Simulation summary

compound; space group; case; functional; result
Al₀.₂₅In₀.₇₅As–In₀.₆₂₅Al₀.₂₅Ga₀.₁₂₅As₀.₈₁₂₅P₀.₁₈₇₅ heterointerface, pseudomorphic on InP(001); -; -; HSE06+SOC; "electron barrier from the first layer into the second 0.102 eV; hole barrier from the first layer into the second 0.119 eV; calculated first layer's gap 0.878 eV; calculated second layer's gap 1.099 eV"
Cu₂TiAs₂; P3̄m1, #164; -; SG4; lowest optical phonon at the zone centre (negative if imaginary) 96.56 cm⁻¹
Zr(SO₄)₂; Pnma, #62; neutral vacant Zr site (Va_Zr); r²SCAN; change of the net moment by a vacancy 0.00 μB
Ba(O₂)₅; P4/mmm, #123; -; r²SCAN+rVV10; distance to the next valence band of its spin 0.62 eV
BaCaSnSb₂; Cmc2₁, #36; evaluated at temperature T = 300 K; r²SCAN+rVV10; "frequency below which heat is carried in 100 nm grains (50%) 31 cm-1; frequency below which heat is carried in 100 nm grains (90%) 81 cm-1"
ZnAl₂O₄ spinel; -; -; r²SCAN; "rms displacement along one axis (O, 0 K) 4.8 pm; rms displacement along one axis (O, 300 K) 6.1 pm; rms displacement along one axis (Al, 0 K) 4.1 pm; rms displacement along one axis (Al, 300 K) 5.6 pm; rms displacement along one axis (Zn, 0 K) 3.8 pm; rms displacement along one axis (Zn, 300 K) 6.4 pm"
CaBiTaO₅; Pbca, #61; -; r²SCANh; formation energy -2.7 eV/atom
Rh₃Si₄; Pnma, #62; -; PBEsol; "superconducting temperature at other mu star (0.10) 0.00 K; superconducting temperature at other mu star (0.16) 0.00 K"
tetragonal Sn(110) deposited on α-SeO₂(100); -; -; r²SCAN+rVV10; "shortest distance across 2.21 Å; interface dipole -1.47 eV"
InP₂S₆; R3, #146; -; r²SCAN+rVV10; "magnetisation 0.051 T; spin polarisation at Fermi level -58 %"
Pt₂Se₃; R3̄m, #166; -; HSE06; calculated band gap 0.0 eV
Be₉Al₂₂Si₉As₄₀; P2, #3; Ga at the Si position (Ga_Si); derived from HSE06, and from a hydrogen-like model (on r²SCAN's band mass), and from the study of a defect (r²SCAN, against HSE06's band edges); formation energy of ionised Ga at the valence-band top -0.73 eV